According to r2SCAN, VFeNi₆ [P4/mmm, no. 123] has a ρλ figure of merit along the worst transport axis of 62.9 ×10⁻¹⁶ Ω m².
At the r²SCAN+rVV10 shifted to the HSE06 gap level, ZrSnS₄ [Pmn2₁, no. 31] shows a calculated optical absorption onset relative to E_g of 0.80 eV, an E_onset (direct absorption, α = 10/μm) of 2.36 eV, a direct absorption coefficient at 589 nm of 7.8 per μm and a theoretical maximum power conversion efficiency of a 0.5 μm thick solar cell from direct absorption of 13.7 %.
At the r2SCAN level, a Fe₄Co₃Pd(110) slab [I4₁/amd, no. 141] (10.2 Å thick layer) shows a WF of 4.8 eV.
At the r2SCAN level, Pt₂AuZn₅ [I4/mmm, no. 139] shows a plasma frequency of 7.50 eV, an RMS Fermi velocity of 10.6 ×10⁵ m/s, a figure of merit ρ_0λ of 9.52 ×10⁻¹⁶ Ω m², a minimum plasma frequency of 6.52 eV, an ω_p,max of 7.95 eV and a product of resistivity and electron mean free path along the most favourable axis of 8.63 ×10⁻¹⁶ Ω m².
At the r2SCAN level, Au4SnSb [C2/m] shows an ε_2^inter(3 eV) of 8.6 and an ε_2^inter(5 eV) of 4.9.
According to PBEsol+D3, AuInSn [F-43m, no. 216] has a density of electronic states g(E) within roughly 0.2 eV on either side of the Fermi level of 0.355 states/eV per atom and a mean Fermi speed of 10.90 10⁵ m/s.
At the r²SCAN+rVV10 level, PSeAt [P21/c] shows a mass per unit volume of 5.70 g/cm^3 and a formation energy per atom including spin-orbit coupling of 0.001 eV/atom.
At the r2SCAN level, TiCo₆Ge₆ [P6/mmm, no. 191] shows a 11 component of the elastic stiffness tensor in Voigt notation of 328 GPa, a 12 component of the elastic stiffness tensor in Voigt notation of 101 GPa, a 13 component of the elastic stiffness tensor in Voigt notation of 109 GPa, a 33 component of the elastic stiffness tensor in Voigt notation of 442 GPa and a 44 component of the elastic stiffness tensor in Voigt notation of 98.8 GPa.
According to r2SCAN, MoPd₃ [I4/mmm, no. 139] has a minimum molybdenum–palladium bond distance d_min of 2.73 Å and a closest Pd–Pd contact distance of 2.73 Å.
At the the RPA on the spins' coupling (on r²SCAN+U's orbitals) level, Ba₂Cu₂VF₁₂ [P-1, no. 2] (remark: too small to rank the orders) shows a FM stabilisation energy in the random-phase approximation (RPA) of -4 meV per magnetic atom.
At the r2SCAN level, Zr₂Ga [I4/mcm, no. 140] shows a r2SCAN square-wire resistivity ρ (w = 8 nm, T = 300 K, any SOC correction included) of 32.8 μΩ cm, an electron Drude lifetime τ_D at T = 300 K from r2SCAN, with spin–orbit correction if any of 7.5 fs, a r2SCAN Ziman electron-phonon resistivity at 77 K, SOC-corrected where applicable of 6.42 μΩ cm, a bare plasma frequency from the r2SCAN functional, after any correction for spin-orbit effects of 4.10 eV, a d ln ρ_e-ph/dT at T = 300 K (r2SCAN, SOC-corrected where applicable) of 0.357 % per K and a ρ_max/ρ_min over crystal directions of 1.90.
At the r2SCAN level, Sc₂Zr₃Rh₂ [C2/m, no. 12] shows a DOS at the Fermi level of 1.03 per eV per atom.
According to PBEsol, Ag₃As₁₁ [Cm, no. 8] has a minimum optical phonon frequency ω_min at the Γ point (imaginary modes negative) of 38.76 cm^-1.
According to r²SCAN+rVV10, Cs₄Pr₆OsI₁₃ [C2/m, no. 12] has a 46 component of the elastic stiffness tensor in Voigt notation of 0.9 GPa.
At the r2SCAN level, YZr₂Sn [Cmcm, no. 63] shows a real part of the dielectric constant at a wavelength of 633 nm of 4.1 and an imaginary part of the relative permittivity at 633 nm of 19.
According to PET-OMAD-S (machine-learned potential), MgCdZnO₃ [Cm, no. 8] (remark: without LO-TO splitting) has a highest-frequency Γ mode without LO–TO splitting of 533 cm^-1.
At the r2SCAN level, Y₃InN₂ [P6₃/mmc, no. 194] (at a pressure of 16 GPa) shows a volume change of -10.96 %.
According to AM05, Mn₂N [P-31m, no. 162] (↑↑ spin arrangement) has a highest spin moment of any atom of 1.571 μ_B. Experimentally, Mn2N (orthorhombic, Pbcn) has an ordered moment of 1.6 μB (for Mn, 120 K).
According to r²SCAN+rVV10, Ba₂GaTiS₅ [Cmc2₁, no. 36] has a calculated band gap of the nonpolar reference structure of 0.78 eV.
According to r²SCAN with spin–orbit coupling, ScCoIr [Imma, no. 74] has an orbital moment μ_L of Co for spins parallel to the c axis of 0.088 μ_B.
According to r²SCAN with HSE06 band edges, N_O in BaGeTeO₆ [P-6c2, no. 188] has a zero-phonon line for hole capture in charge state -1 of 2.91 eV, a lattice reorganization energy λ (h⁺ capture, initial q = -1) of 1.15 eV, a mean phonon energy ħω for hole capture at q = -1 of 59 meV, a lower limit of the Huang-Rhys parameter for hole capture at q = -1 of 19.3, a crossing-point barrier for nonradiative multiphonon hole capture by the center in charge state -1 of 0.68 eV and a free-to-bound emission peak (radiative hole capture, initial q = -1) of 1.76 eV.
At the DD-RSH-CAM level, C_Zr in ferroelectric orthorhombic ZrO₂ shows a trap level E_t − E_v (+3/+2) of 1.51 eV, a trap depth E_c − E_t (+3/+2) of 4.93 eV, a trap level E_t − E_v (+2/+1) of 1.61 eV and a trap depth E_c − E_t (+2/+1) of 4.83 eV.
At the r²SCAN+rVV10 level, As2TeSe2 [R-3m] shows a 11 component of the elastic stiffness tensor in Voigt notation of 106 GPa, a 12 component of the elastic stiffness tensor in Voigt notation of 30.3 GPa, a 13 component of the elastic stiffness tensor in Voigt notation of 21.8 GPa, a 33 component of the elastic stiffness tensor in Voigt notation of 39.1 GPa, a 44 component of the elastic stiffness tensor in Voigt notation of 21.5 GPa and a 14 component of the elastic stiffness tensor in Voigt notation of -9.7 GPa.
At the r²SCAN+rVV10 level, Sr(111) on B-ended TiB2(0001) (aluminium diboride structure) shows an ideal work of separation of 3.33 J/m², a work of adhesion W_ad (at most 2γ_metal) of 0.86 J/m², a Young contact angle θ_Y of 0 degrees and an interfacial distance of 2.22 Å.
According to r2SCAN, Ba₂CuZn₆Ga [R-3m, no. 166] has an electric field gradient (EFG) V_zz at gallium nuclei of 3.11 ×10²¹ V/m², a (V_xx − V_yy)/V_zz at the Ga site of 0.00, an abs(C_Q) for Ga of 12.9 MHz and a frequency of the uppermost Ga NQR line of 6.43 MHz.
According to HSE06, CaCe2UO8 [I4/mmm] has a volume per atom of 13 Å³ per atom.
According to SCAN+rVV10, Sr₂NbO₄ [I4/mmm, no. 139] has a calculated E_g of 0.0 eV.
According to r2SCAN, the (10-12) surface of La2Y3Ge3 [P63/mcm] has a surface energy σ of 0.8 J/m².
At the HSE06 with spin–orbit coupling level, p-type conduction in Sr₇H₁₂Br₂ [P-6, no. 174] shows a maximum PF/τ at 300 K of 10 ×10¹⁰ W/(m K² s), a maximum PF/τ at 600 K of 19 ×10¹⁰ W/(m K² s) and a maximum PF/τ at 900 K of 26 ×10¹⁰ W/(m K² s).
At the r2SCAN level, Sc6SnGe2Te3 [C2/m] shows a Te 5p partial density of states at the Fermi level per eV per Te atom of 0.060.
At the r²SCAN+rVV10 level, K₃TlTh₂S₆ [C2/m, no. 12] shows a Bader partial charge averaged over K sites of 0.81 e, a Bader partial charge averaged over Tl sites of 0.54 e, a Bader partial charge averaged over Th sites of 2.35 e and a Bader partial charge averaged over S sites of -1.28 e.
According to r²SCAN+rVV10, C10H10BaO8S2 [C2/c] has a compression modulus of 28 GPa.